Calculated properties

| crystal | symmetry | functional | volume [Å³ per atom] |
|---|---|---|---|
| monoclinic YbGeP$_{2}$O$_{8}$ | C2/c, No. 15 | DFT-r2SCAN | 11.7 |
| orthorhombic AuK$_{5}$O$_{2}$Br$_{2}$ | Pbam, No. 55 | r2SCAN+rVV10 | 25.4 |